At the PBEsol level, RuTiGe (P-62m, No. 189) shows a cell volume V (9 atoms) of 132.1 Å³ and a volume per atom of 14.68 Å³.

According to CHGNet 0.3.0 (machine-learned potential), GaInN₂ (I-42d, No. 122) has a volume of the conventional unit cell of 219.3 Å³ and a number of atoms in the cell of 16.

At the HISS level, W₄Al (I4/m, No. 87) shows a cell volume V of 154.5 Å³ and a number of formula units Z of 2.

According to rev-vdW-DF2, NbHf₄N₅ (R-3m, No. 166) has a conventional cell volume (hexagonal axes, Z = 3) of 341.0 Å³.

At the r2SCAN level, TaCo₂N₃ (C2/m, No. 12) shows a conventional cell volume (Z = 4) of 215.1 Å³.

According to PET-OMat-S+D3(BJ) (machine-learned potential), Zn₃Mg₅Se₆Te₂ (P1, No. 1) has a volume of the unit cell of 419.0 Å³ and a number of atoms in the cell of 16.

According to r2SCAN, Rh2Al2Ge (C2/m) has a cell volume V of 153.3 Å³ and a number of formula units Z of 2.

According to PBEsol, Al₄InCu₅ (P4/mmm, No. 123) has a cell volume V of 137.4 Å³, a number of atoms in the cell of 10 and a volume per atom of 13.74 Å³.

According to r2SCAN+rVV10, Pd₂RbSe₃ (R-3m, No. 166) has a cell volume V (hexagonal axes) of 932.8 Å³ and a number of formula units Z of 6.

At the r2SCAN level, AlInMg₆ (P4/mmm, No. 123) shows a conventional cell volume of 170.7 Å³, a number of formula units Z of 1 and a volume per atom of 21.34 Å³.

According to r2SCAN, SnHgPb₂S₄ (Pmm2, No. 25) has a cell volume V of 197.6 Å³ and a number of formula units Z of 1.

According to PET-OMat-S (machine-learned potential), Cu₂SiSe₃ (Cc, No. 9) has a cell volume of 510.8 Å³, a number of formula units Z of 4 and a volume per atom of 21.28 Å³.